Simulation summary

Q: What does DFT (PBE) give for Ba2SrZr3O9 in Cmmm?
A: The cell volume (30 atoms) is 447.3 Å³.

Task: estimate the r²SCAN+U result for CaV2O4 in Fddd.
Answer: cell volume 672.6 Å³ and number of formula units Z 8

Task: estimate the DFT (PBE) result for V6PdSi in Pm-3.
Answer: cell volume 107.8 Å³ and number of formula units Z 1

Task: estimate the DFT-LDA result for NbMo3Te8 in P-6m2.
Answer: cell volume (Z = 1) 296.8 Å³

Q: What does SevenNet-0 (machine-learned potential) give for AuGaS2 in R-3m?
A: The cell volume (hexagonal axes) is 253.5 Å³ and the number of atoms in the cell is 12.

Task: estimate the DFT (PBEsol) result for ScLa2Y in P4/mmm.
Answer: cell volume (Z = 1) 124.0 Å³ and volume per atom 31.00 Å³

Task: estimate the r2SCAN meta-GGA result for AuPdIn2 in Pm.
Answer: cell volume (4 atoms) 78.61 Å³

Q: What does DFT (PBEsol) give for LiNO3 in R-3c?
A: The cell volume (hexagonal axes, Z = 6) is 285.3 Å³.

Q: What does HISS give for HfNb5B4 in P4/m?
A: The cell volume (Z = 1) is 127.6 Å³.

Q: What does DFT (PBEsol) give for PbHgBe2Te4 in P3m1?
A: The cell volume (8 atoms) is 233.3 Å³.

Task: estimate the DFT (PBEsol) result for AgSnSb2 in Cmmm.
Answer: cell volume (Z = 2) 203.4 Å³ and volume per atom 25.42 Å³

Task: estimate the rVV10 result for TiBr4 in Pa-3.
Answer: cell volume (Z = 8) 1350 Å³ and volume per atom 33.76 Å³

Q: What does r2SCAN meta-GGA give for Sr6Pd3P5 in Cm?
A: The cell volume is 751.0 Å³ and the number of atoms in the cell is 28.

Task: estimate the PET-OMAD-S (machine-learned potential) result for ZrSb2 in Fddd.
Answer: cell volume 540.7 Å³ and number of atoms in the cell 24

Task: estimate the LAK result for V2O in P-3m1.
Answer: cell volume 32.45 Å³, number of atoms in the cell 3 and volume per atom 10.82 Å³

Task: estimate the rev-vdW-DF2 result for Ti3HBr5 in Cm.
Answer: cell volume (Z = 2) 383.0 Å³ and volume per atom 21.28 Å³

Task: estimate the r²SCAN+rVV10 result for GeSiSe4 in Pmna.
Answer: cell volume 635.8 Å³ and number of formula units Z 4

Task: estimate the PET-OMat-S (machine-learned potential) result for Gd3RhZn2 in P4/mmm.
Answer: cell volume 136.3 Å³, number of atoms in the cell 6 and volume per atom 22.72 Å³

Q: What does SevenNet-0+D3(BJ) (machine-learned potential) give for ordered Mg0.75Zn0.25O in R-3m?
A: The cell volume (hexagonal axes, 24 atoms) is 227.2 Å³.

Q: What does r2SCAN meta-GGA give for CaHfSb2S2 in P4mm?
A: The cell volume is 139.3 Å³ and the number of formula units Z is 1.

Task: estimate the PBE+D3(BJ) result for In4Al2P5Sb in Pm.
Answer: cell volume 301.1 Å³ and number of formula units Z 1

Task: estimate the r²SCAN+rVV10 result for OsSi in F-43m.
Answer: cell volume 151.3 Å³, number of formula units Z 4 and volume per atom 18.91 Å³

Task: estimate the r2SCAN meta-GGA result for NbNiRh in Amm2.
Answer: cell volume 168.6 Å³ and number of formula units Z 4

Task: estimate the PET-OMat-S+D3(BJ) (machine-learned potential) result for ordered Sc0.5Al0.5N in R-3m.
Answer: cell volume (hexagonal axes) 116.7 Å³, number of atoms in the cell 12 and volume per atom 9.729 Å³

Q: What does SCAN give for HfAuCd2 in F-43m?
A: The cell volume (16 atoms) is 303.4 Å³.

Q: What does HSE06 hybrid DFT give for InAlAs2 in Pna21?
A: The cell volume is 407.5 Å³ and the number of formula units Z is 4.

Task: estimate the r2SCAN meta-GGA result for CrCo3Ga8 in P4/mmm.
Answer: cell volume 175.0 Å³ and number of formula units Z 1

Task: estimate the r²SCAN+rVV10 result for VAu3 in Pm-3m.
Answer: cell volume 67.73 Å³ and number of formula units Z 1

Task: estimate the r2SCAN meta-GGA result for Al3NAs2 in P3m1.
Answer: cell volume (6 atoms) 110.0 Å³

Task: estimate the SCAN result for half-Heusler YPdBi.
Answer: cell volume (12 atoms) 295.5 Å³

Q: What does DFT (PBEsol) give for IrSi2 in Fm-3m?
A: The cell volume (Z = 4) is 182.6 Å³ and the volume per atom is 15.22 Å³.

Task: estimate the DFT (PBE) result for vacancy-ordered double perovskite Cs2HfBr6 in Fm-3m.
Answer: cell volume 1418 Å³, number of formula units Z 4 and volume per atom 39.39 Å³